First-principles data

## LaYZn2Ga2 (P3m1)
r2SCAN results
unscreened plasma energy of free electrons: 2.16 eV
least unscreened plasma energy over polarisations: 1.12 eV
lowest plasmon: 13.12 eV
plasmonic quality −ε1/ε2 at 633 nm: 0.21
sunlight absorbed by an opaque piece: 44 %
daylight through a 10 nm film: 27 %

## CaCu2AgAl2 (Cmmm)
r2SCAN results
unscreened plasma energy of free electrons: 5.45 eV
least unscreened plasma energy over polarisations: 3.95 eV
lowest plasmon: 12.88 eV
plasmonic quality −ε1/ε2 at 633 nm: 0.57
sunlight absorbed by an opaque piece: 34 %
daylight through a 10 nm film: 33 %

## Rh2TiAl (Fm-3m)
r2SCAN results
unscreened plasma energy of free electrons: 3.56 eV
lowest plasmon: 17.06 eV
sunlight absorbed by an opaque piece: 52 %
daylight through a 10 nm film: 28 %
mean interband ε2 from 800 to 2500 nm: 23

## SrCu4Au8 (I4/mmm)
r2SCAN results
unscreened plasma energy of free electrons: 5.10 eV
least unscreened plasma energy over polarisations: 4.40 eV
plasmonic quality −ε1/ε2 at 633 nm: 1.0
sunlight absorbed by an opaque piece: 28 %
daylight through a 10 nm film: 37 %
width of hyperbolic range: 0.00 eV

## BaAu3GaAl (Cmcm)
r2SCAN results
unscreened plasma energy of free electrons: 4.10 eV
least unscreened plasma energy over polarisations: 3.84 eV
lowest plasmon: 10.40 eV
plasmonic quality −ε1/ε2 at 633 nm: 0.42
sunlight absorbed by an opaque piece: 37 %
daylight through a 10 nm film: 30 %

## Sr2Pd3AgSb4 (P-4m2)
r2SCAN results
unscreened plasma energy of free electrons: 4.12 eV
least unscreened plasma energy over polarisations: 3.46 eV
lowest plasmon: 12.69 eV
plasmonic quality −ε1/ε2 at 633 nm: 0.81
sunlight absorbed by an opaque piece: 42 %
daylight through a 10 nm film: 60 %

## gamma-Au5Zn8 (I-43m)
r2SCAN results
unscreened plasma energy of free electrons: 5.53 eV
lowest plasmon: 13.25 eV
plasmonic quality −ε1/ε2 at 633 nm: 0.45
sunlight absorbed by an opaque piece: 30 %
daylight through a 10 nm film: 13 %
mean interband ε2 from 800 to 2500 nm: 40

## MgSn4 (I4/mmm)
r2SCAN results
unscreened plasma energy of free electrons: 5.56 eV
least unscreened plasma energy over polarisations: 3.13 eV
lowest plasmon: 12.77 eV
sunlight absorbed by an opaque piece: 38 %
daylight through a 10 nm film: 17 %
width of hyperbolic range: 0.10 eV

## dichromium phosphide (P-62m)
r2SCAN results
unscreened plasma energy of free electrons: 2.99 eV
least unscreened plasma energy over polarisations: 1.71 eV
lowest plasmon: 20.43 eV
sunlight absorbed by an opaque piece: 50 %
daylight through a 10 nm film: 25 %
width of hyperbolic range: 0.13 eV

## Sc3MoAl8 (R3m)
r2SCAN results
unscreened plasma energy of free electrons: 1.87 eV
least unscreened plasma energy over polarisations: 1.11 eV
lowest plasmon: 15.96 eV
sunlight absorbed by an opaque piece: 41 %
daylight through a 10 nm film: 17 %
width of hyperbolic range: 0.00 eV

## Nb4RhPt3 (P4/mmm)
r2SCAN results
unscreened plasma energy of free electrons: 6.25 eV
least unscreened plasma energy over polarisations: 5.18 eV
lowest plasmon: 13.30 eV
plasmonic quality −ε1/ε2 at 633 nm: 0.21
sunlight absorbed by an opaque piece: 35 %
daylight through a 10 nm film: 14 %

## Pd2Au8Sn (C2/m)
r2SCAN results
unscreened plasma energy of free electrons: 6.19 eV
least unscreened plasma energy over polarisations: 5.94 eV
plasmonic quality −ε1/ε2 at 633 nm: 0.71
sunlight absorbed by an opaque piece: 29 %
daylight through a 10 nm film: 31 %
width of hyperbolic range: 0.00 eV

## Y6Sb5S (C2/m)
r2SCAN+rVV10 results
unscreened plasma energy of free electrons: 3.06 eV
least unscreened plasma energy over polarisations: 2.96 eV
lowest plasmon: 0.82 eV
width of clear window above plasmon: 0.11 eV
sunlight absorbed by an opaque piece: 62 %
daylight through a 10 nm film: 36 %

## Sc3Rh2Ge4 (C2/m)
r2SCAN results
unscreened plasma energy of free electrons: 2.92 eV
least unscreened plasma energy over polarisations: 1.97 eV
lowest plasmon: 16.89 eV
sunlight absorbed by an opaque piece: 46 %
daylight through a 10 nm film: 23 %
width of hyperbolic range: 0.00 eV

## PtCuAgAu (P4mm)
r2SCAN results
unscreened plasma energy of free electrons: 6.83 eV
least unscreened plasma energy over polarisations: 6.04 eV
plasmonic quality −ε1/ε2 at 633 nm: 0.62
sunlight absorbed by an opaque piece: 30 %
daylight through a 10 nm film: 27 %
width of hyperbolic range: 0.00 eV

## Ba3Te2 (R-3m)
r2SCAN+rVV10 results
unscreened plasma energy of free electrons: 0.71 eV
least unscreened plasma energy over polarisations: 0.58 eV
lowest plasmon: 9.82 eV
sunlight absorbed by an opaque piece: 82 %
daylight through a 10 nm film: 85 %
width of hyperbolic range: 0.00 eV

## BiPtSe (P213)
r2SCAN results
unscreened plasma energy of free electrons: 3.42 eV
lowest plasmon: 18.53 eV
sunlight absorbed by an opaque piece: 48 %
daylight through a 10 nm film: 23 %
mean interband ε2 from 800 to 2500 nm: 27

## CoPt4Cu2 (Cmmm)
r2SCAN results
unscreened plasma energy of free electrons: 5.10 eV
least unscreened plasma energy over polarisations: 3.77 eV
plasmonic quality −ε1/ε2 at 633 nm: 0.53
sunlight absorbed by an opaque piece: 30 %
daylight through a 10 nm film: 19 %
width of hyperbolic range: 0.00 eV

## Rh2Al (Cmcm)
r2SCAN results
unscreened plasma energy of free electrons: 4.63 eV
least unscreened plasma energy over polarisations: 3.63 eV
lowest plasmon: 17.80 eV
plasmonic quality −ε1/ε2 at 633 nm: 0.47
sunlight absorbed by an opaque piece: 34 %
daylight through a 10 nm film: 23 %

## Ca5In3 (P-62m)
r2SCAN results
unscreened plasma energy of free electrons: 3.04 eV
least unscreened plasma energy over polarisations: 1.67 eV
lowest plasmon: 10.66 eV
plasmonic quality −ε1/ε2 at 633 nm: 0.67
sunlight absorbed by an opaque piece: 40 %
daylight through a 10 nm film: 44 %

## BaCa3Zn4 (P4/mmm)
r2SCAN results
unscreened plasma energy of free electrons: 4.40 eV
least unscreened plasma energy over polarisations: 4.28 eV
lowest plasmon: 9.22 eV
plasmonic quality −ε1/ε2 at 633 nm: 0.45
sunlight absorbed by an opaque piece: 32 %
daylight through a 10 nm film: 36 %

## Au6In2Si (R-3m)
r2SCAN results
unscreened plasma energy of free electrons: 5.66 eV
least unscreened plasma energy over polarisations: 5.57 eV
lowest plasmon: 10.56 eV
plasmonic quality −ε1/ε2 at 633 nm: 0.94
sunlight absorbed by an opaque piece: 26 %
daylight through a 10 nm film: 23 %

## Sr4Pt2Cu (R-3m)
r2SCAN results
unscreened plasma energy of free electrons: 2.99 eV
lowest plasmon: 9.95 eV
sunlight absorbed by an opaque piece: 47 %
daylight through a 10 nm film: 35 %
width of hyperbolic range: 0.00 eV
mean interband ε2 from 800 to 2500 nm: 28

## TiNi9Zn2 (P4/mmm)
r2SCAN results
unscreened plasma energy of free electrons: 3.56 eV
least unscreened plasma energy over polarisations: 2.52 eV
lowest plasmon: 11.52 eV
plasmonic quality −ε1/ε2 at 633 nm: 0.60
sunlight absorbed by an opaque piece: 33 %
daylight through a 10 nm film: 19 %